First-principles data

| Compound | Space group | Theory | Remark | Result |
|---|---|---|---|---|
| monoclinic SnPbGe<sub>2</sub>Se<sub>4</sub> | Pm | rVV10 | - | cell volume V 218.2 Å³; number of atoms in the cell 8 |
| orthorhombic intermetallic U<sub>2</sub>CuGa<sub>3</sub> | Pmm2 | DFT-r2SCAN | - | cell volume V (Z = 1) 110.8 Å³ |
| orthorhombic elemental silicon (Si) | Cmcm | GFN1-xTB (tight binding) | doubtful | cell volume V (4 atoms) 69.63 Å³ |
| orthorhombic K<sub>2</sub>Na<sub>3</sub>TlO<sub>4</sub> (potassium sodium thallium oxide) | Pmc2<sub>1</sub> | DFT-r2SCAN | - | cell volume V 663.6 Å³; number of atoms in the cell 40; volume per atom 16.59 Å³ |
| orthorhombic caesium metaphosphate (CsPO<sub>3</sub>) | Pnma | DFT-r2SCAN | - | cell volume V (20 atoms) 396.6 Å³; volume per atom 19.83 Å³ |
| rock-salt aluminium nitride | - | vdW-DF3-opt2 | - | cell volume V 67.04 Å³; number of formula units Z 4 |
| trigonal Cu<sub>2</sub>InAlO<sub>4</sub> (copper indium aluminum oxide) | P-3m1 | DFT-PBE | - | cell volume V 97.16 Å³; number of formula units Z 1 |
| orthorhombic germanium(II) sulfide | Pnma | optB86b-vdW | - | cell volume V (Z = 4) 165.6 Å³ |
| fluorite-type lutetium dihydride | - | DFT-r2SCAN | - | cell volume V 124.5 Å³; number of formula units Z 4 |
| tetragonal ordered In<sub>0.5</sub>Ga<sub>0.5</sub>N | P-4m2 | DFT-PBEsol | - | cell volume V (4 atoms) 53.12 Å³ |
| monoclinic LiAgCuSe<sub>2</sub> (lithium silver copper selenide) | C2/m | DFT-PBEsol | - | cell volume V 209.0 Å³; number of atoms in the cell 10 |
| orthorhombic Ag<sub>2</sub>HgGeTe<sub>4</sub> | Pmn2<sub>1</sub> | MACE-MPA-0 (machine-learned potential) | - | cell volume V 537.7 Å³; number of atoms in the cell 16; volume per atom 33.61 Å³ |
| ZnBr2 | I-42d | DFT-r2SCAN | - | cell volume V 362.8 Å³; number of atoms in the cell 12 |
| TbScW2C3 | Cm | DFT-r2SCAN | - | cell volume V 196.0 Å³; number of formula units Z 2; volume per atom 14.00 Å³ |
| BeB2S4 | Pc | DFT-r2SCAN | - | cell volume V 200.1 Å³; number of atoms in the cell 14 |
| orthorhombic Pt<sub>3</sub>In<sub>3</sub>BC | Amm2 | DFT-PBE | - | cell volume V (Z = 2) 343.5 Å³ |
| trigonal intermetallic BaLa<sub>2</sub>Cu | P-3m1 | DFT-HSE06 | - | cell volume V (Z = 1) 160.1 Å³; volume per atom 40.04 Å³ |
| monoclinic PaSeCl<sub>2</sub> | P2<sub>1</sub>/m | r²SCAN+rVV10 | - | cell volume V (Z = 2) 244.6 Å³ |
| tetragonal CaCu<sub>2</sub>SiO<sub>4</sub> | I-42m | HSEsol | - | cell volume V 185.0 Å³; number of atoms in the cell 16 |
| orthorhombic calcium dibromide (CaBr<sub>2</sub>) | Pnma | DFT-HSE06 | - | cell volume V 421.6 Å³; number of atoms in the cell 12; volume per atom 35.13 Å³ |
| Ni2Te3O9 | P63/m | PBE+U | - | cell volume V 449.1 Å³; number of atoms in the cell 28; volume per atom 16.04 Å³ |
| monoclinic germanium (Ge) | C2/m | GFN1-xTB (tight binding) | - | cell volume V 402.6 Å³; number of atoms in the cell 16 |
| brannerite-type magnesium metavanadate | C2/m | DFT-r2SCAN | - | cell volume V 202.5 Å³; number of atoms in the cell 18 |
| monoclinic molybdenum tris(metaphosphate) (MoP<sub>3</sub>O<sub>9</sub>) | Cc | r²SCAN+U | - | cell volume V (156 atoms) 2047 Å³; volume per atom 13.12 Å³ |